DFT results

At the r2SCAN with HSE06 band edges level, Mg(Y) in YAM (YAM) (atomic position 4e: 0.34, 0.13, 0.94) (remark: further charges may be stable) shows a luminescence band width at 300 K for capture of an electron by the defect with charge 0 of 0.73 eV.
According to r2SCAN with HSE06 band edges, Li(Ca) in chromatite (calcium chromate) (remark: further charges may be stable) has a luminescence band width at 300 K for capture of an electron by the defect with charge 0 of 0.48 eV.
According to r2SCAN with HSE06 band edges, Ti(Ta) in M'-lutetium tantalate has a luminescence band width at 300 K for capture of an electron by the defect with charge 0 of 0.67 eV.
According to HSE06 hybrid DFT, Nb(Ti) in tetragonal lead titanate in P4mm (remark: further charges may be stable) has an emission bandwidth at 300 K for hole capture by a center of charge 0 of 0.51 eV.
According to r2SCAN with HSE06 band edges, K on Si's site in α-Si3N4 in P31c (site 6c at 0.08 0.51 0) (remark: further charges may be stable) has an emission bandwidth at 300 K for hole capture by a center of charge -2 of 0.78 eV.
According to r2SCAN with HSE06 band edges, v(V) in scandium vanadate in Cmcm (remark: further charges may be stable) has an emission bandwidth at 300 K for hole capture by a center of charge -1 of 0.72 eV.
At the r2SCAN+rVV10 with HSE06 band edges level, Ge(As) in zinc metaarsenite in P21/c (atomic position 4e: 0.01, 0.73, 0.09) shows a luminescence band width at 300 K for capture of an electron by the defect with charge 0 of 0.62 eV.
At the r2SCAN with HSE06 band edges level, V(N) in calcium magnesium nitride in P-3m1 shows a luminescence band width at 300 K for capture of an electron by the defect with charge +2 of 0.49 eV.
According to r2SCAN with HSE06 band edges, Cr(Ga) in Rh2O3(II)-type gallium oxide has a luminescence band width at 300 K for capture of an electron by the defect with charge +1 of 0.68 eV.
According to r2SCAN with HSE06 band edges, N(O) in α-bismuth oxide (atomic position 4e: 0.28, 0.2, 0.21) has a luminescence band width at 300 K for capture of an electron by the defect with charge 0 of 0.49 eV.
According to r2SCAN with HSE06 band edges, Cl on O's site in NaCa2IO6 in P21/c (site 4e at 0.26 0.73 0.43) has an emission bandwidth at 300 K for hole capture by a center of charge 0 of 0.75 eV.
At the r2SCAN with HSE06 band edges level, V on Zr's site in ZrO2 in P42/nmc (remark: further charges may be stable) shows an emission bandwidth at 300 K for hole capture by a center of charge 0 of 0.69 eV.